DFT results

When NiNb$_{5}$ in Cmmm is calculated with r2SCAN, the shear modulus G is 53.2 GPa, the Young's modulus is 145 GPa, the Poisson's ratio σ is 0.37, the density ρ is 8.64 g/cm^3, the inverse volume compressibility is 182 GPa and the universal elastic anisotropy (A$_{U}$) is 0.31. We ran r2SCAN+rVV10 on Ga$_{2}$Se$_{5}$ in C2/m and found that its shear modulus G is 16.1 GPa, its Young's modulus is 39.3 GPa, its Poisson's ratio σ is 0.23, its density ρ is 5.10 g/cm^3, its inverse volume compressibility is 20.6 GPa and its universal elastic anisotropy (A$_{U}$) is 2.0. We ran r2SCAN+rVV10 on La5SiTe4 in I4/m and found that its shear modulus G is 30.8 GPa, its Young's modulus is 78.8 GPa, its Poisson's ratio σ is 0.28, its density ρ is 6.17 g/cm^3, its inverse volume compressibility is 59.2 GPa and its universal elastic anisotropy (A$_{U}$) is 2.4. When elpasolite ScNaK$_{2}$F$_{6}$ in Fm$\bar{3}$m is calculated with r2SCAN, the shear modulus G is 27.9 GPa, the Young's modulus is 70.0 GPa, the Poisson's ratio σ is 0.26, the density ρ is 2.88 g/cm^3, the inverse volume compressibility is 47.6 GPa and the universal elastic anisotropy (A$_{U}$) is 0.43. We ran r2SCAN+rVV10 on C12H26N2O10 in P-1 and found that its shear modulus G is 9.5 GPa, its Young's modulus is 24.7 GPa, its Poisson's ratio σ is 0.31, its density ρ is 1.52 g/cm^3, its inverse volume compressibility is 15.5 GPa and its universal elastic anisotropy (A$_{U}$) is 3.7. We ran r2SCAN on AlAg$_{5}$Mg$_{6}$ in Immm and found that its shear modulus G is 29.6 GPa, its Young's modulus is 77.6 GPa, its Poisson's ratio σ is 0.31, its density ρ is 5.43 g/cm^3, its inverse volume compressibility is 68.2 GPa and its universal elastic anisotropy (A$_{U}$) is 5.1. When Sr2Pd6Ge in C2/m is calculated with r2SCAN, the shear modulus G is 34.8 GPa, the Young's modulus is 93.8 GPa, the Poisson's ratio σ is 0.35, the density ρ is 8.57 g/cm^3, the inverse volume compressibility is 101 GPa and the universal elastic anisotropy (A$_{U}$) is 0.25. We ran r2SCAN on SrCaIr4 in F-43m and found that its shear modulus G is 63.1 GPa, its Young's modulus is 168 GPa, its Poisson's ratio σ is 0.33, its density ρ is 13.5 g/cm^3, its inverse volume compressibility is 169 GPa and its universal elastic anisotropy (A$_{U}$) is 0.14.